Calculated properties

We ran r2SCAN on CaCuScSeS2 in Cmcm and found that its Fröhlich coupling constant α for electrons is 1.80, its stabilisation energy of the electron polaron is 64 meV, its e⁻ polaron eff. mass is 1.4 m₀, its Frohlich coupling strength for holes is 1.58, its hole polaron stabilization energy is 57 meV and its average ħω_LO is 35 meV. When RbZn4(BO3)3 in P2/c is calculated with r2SCAN, the Fröhlich coupling constant α for electrons is 3.00, the stabilisation energy of the electron polaron is 137 meV, the e⁻ polaron eff. mass is 0.88 m₀ and the average ħω_LO is 44 meV. We ran r²SCAN+rVV10 and r²SCAN on Sr3Te2Se in P-3m1 and found that its Fröhlich coupling constant α for electrons is 1.50, its stabilisation energy of the electron polaron is 34 meV, its e⁻ polaron eff. mass is 0.50 m₀, its Frohlich coupling strength for holes is 1.76, its hole polaron stabilization energy is 40 meV and its m* (hole polaron) is 0.83 m₀. When CaSn(SO4)3 in R3c is calculated with r2SCAN, the Fröhlich coupling constant α for electrons is 3.07, the stabilisation energy of the electron polaron is 166 meV, the e⁻ polaron eff. mass is 0.88 m₀, the Frohlich coupling strength for holes is 13.2 and the average ħω_LO is 52 meV. We ran r²SCAN+rVV10 and r²SCAN on YAgTeS in R-3m and found that its Fröhlich coupling constant α for electrons is 1.13, its stabilisation energy of the electron polaron is 28 meV, its e⁻ polaron eff. mass is 0.71 m₀, its Frohlich coupling strength for holes is 1.56, its hole polaron stabilization energy is 39 meV and its m* (hole polaron) is 1.4 m₀. When hexagonal ZnIn2S4 in P-3m1 is calculated with r²SCAN+rVV10 and r²SCAN, the Fröhlich coupling constant α for electrons is 0.671, the stabilisation energy of the electron polaron is 22 meV and the e⁻ polaron eff. mass is 0.25 m₀. When CuInZrSe2S in Cmcm is calculated with r2SCAN, the Fröhlich coupling constant α for electrons is 1.03, the stabilisation energy of the electron polaron is 21 meV, the e⁻ polaron eff. mass is 0.50 m₀, the Frohlich coupling strength for holes is 0.770, the hole polaron stabilization energy is 16 meV and the m* (hole polaron) is 0.28 m₀. We ran r2SCAN on ZrNb3O6 in R-3 and found that its Fröhlich coupling constant α for electrons is 2.69, its stabilisation energy of the electron polaron is 202 meV, its Frohlich coupling strength for holes is 1.97, its hole polaron stabilization energy is 147 meV, its m* (hole polaron) is 3.9 m₀ and its average ħω_LO is 72 meV. We ran r2SCAN on ordered Mg0.5Cd0.5SiAs2 in I-4 and found that its Fröhlich coupling constant α for electrons is 0.188, its stabilisation energy of the electron polaron is 6.5 meV, its e⁻ polaron eff. mass is 0.26 m₀, its Frohlich coupling strength for holes is 0.217, its hole polaron stabilization energy is 7.5 meV and its m* (hole polaron) is 0.29 m₀. When ZrSn2F8 in C2/m is calculated with r²SCAN+rVV10 and r²SCAN, the Fröhlich coupling constant α for electrons is 5.94, the Frohlich coupling strength for holes is 6.43 and the average ħω_LO is 47 meV. We ran r2SCAN on Ba5Zn2(BO3)4F2 in C2/c and found that its Fröhlich coupling constant α for electrons is 3.26, its stabilisation energy of the electron polaron is 156 meV, its e⁻ polaron eff. mass is 1.2 m₀, its Frohlich coupling strength for holes is 17.4 and its average ħω_LO is 46 meV. We ran r2SCAN on CaAgP in Pnma and found that its Fröhlich coupling constant α for electrons is 0.329, its stabilisation energy of the electron polaron is 11 meV, its e⁻ polaron eff. mass is 0.21 m₀, its Frohlich coupling strength for holes is 0.373, its hole polaron stabilization energy is 12 meV and its m* (hole polaron) is 0.22 m₀.